Simulation summary

Crystal & Symmetry & Functional & Result \\
\hline
Pd5B & P21/c & r2SCAN & resistivity times mean free path along worst axis 15.8 ×10⁻¹⁶ Ω m² \\
Ca3In4Sn & Cmcm & r2SCAN & resistivity times mean free path along worst axis 55.8 ×10⁻¹⁶ Ω m² \\
C14 Co3SiW2 & - & r2SCAN & resistivity times mean free path along worst axis 15.8 ×10⁻¹⁶ Ω m²; spin polarisation of current 17 % \\
AlRh2 & Pnma & r2SCAN & resistivity times mean free path along worst axis 23.7 ×10⁻¹⁶ Ω m² \\
Pt6CuSn & P4/mmm & r2SCAN & resistivity times mean free path along worst axis 8.65 ×10⁻¹⁶ Ω m² \\
alpha-Si3Ta5 & - & r2SCAN & resistivity times mean free path along worst axis 28.2 ×10⁻¹⁶ Ω m² \\
Ni3Cu & P63/mmc & r2SCAN & resistivity times mean free path along worst axis 10.3 ×10⁻¹⁶ Ω m²; spin polarisation of current 58 % \\
CY2 & P63/mmc & r2SCAN & resistivity times mean free path along worst axis 43.0 ×10⁻¹⁶ Ω m²; spin polarisation of current -3 % \\
Au2Ga2MgSc & P-3m1 & r2SCAN & resistivity times mean free path along worst axis 15.5 ×10⁻¹⁶ Ω m² \\
Hf3Rh4 & R-3 & r2SCAN & resistivity times mean free path along worst axis 22.5 ×10⁻¹⁶ Ω m² \\
YMg2Au4Zn & R-3m & r2SCAN & resistivity times mean free path along worst axis 13.2 ×10⁻¹⁶ Ω m² \\
Ag3Ba6Ge5 & Cm & r2SCAN & resistivity times mean free path along worst axis 135 ×10⁻¹⁶ Ω m² \\